compound, symmetry, system, theory, remark, result
α-quartz germanium dioxide, -, "fluorine hopping between interstitial positions, q = -1", HSE06, -, E_mig along [0 0 1] 0.24 eV
ordered ferroelectric Hf0.5Zr0.5O2, -, "boron hopping between interstitial positions, q = -1", RPA+ on HSE06's orbitals, this method missed its lab check, migration energy E_m parallel to [0 0 1] 1.54 eV
bixbyite indium oxide, -, "vanadium hopping between interstitial positions, q = +3, unpaired electrons: 2", r²SCAN, -, 3D migration barrier 1.69 eV
WSe2, P63/mmc, "C migration by the interstitial mechanism, bulk 2H, charge 0", r²SCAN, -, migration energy barrier E_m parallel to the (0 0 1) plane 1.81 eV; upper bound on the 3D migration barrier 3.58 eV